DFT-r2SCAN run on Fe4Ni5Pt2 (C2/m) finished: volume of the conventional unit cell (22 atoms) = 266.2 Å³
DFT-r2SCAN run on CrV(PO4)N (C2) finished: volume of the conventional unit cell (32 atoms) = 349.8 Å³
r2SCAN+rVV10 run on AgAuS (C2/c) finished: volume of the conventional unit cell = 488.6 Å³, number of atoms in the cell = 24
OFR2 run on rocksalt PbTe (Fm-3m) finished: volume of the conventional unit cell = 269.2 Å³, number of formula units Z = 4